DFT results

PBEsol gives Cs2TeI4 (I4/mmm, #139) a hole mass (harmonic mean over directions) of 3.461 m_e, a shear modulus (Hill average) of 4.69 GPa, a Young's modulus (Hill average) of 11.68 GPa, an elastic constant C11 of 14.67 GPa and an elastic constant C12 of 4.32 GPa.